Computed values

Formula & Symmetry & Functional & Unit cell volume [Å³] & Number of formula units Z & Volume per atom [Å³] \\
\hline
tetragonal sodium zinc phosphide NaZnP & P4/nmm, no. 129 & PBEsol & 109.9 & 2 & 18.32 \\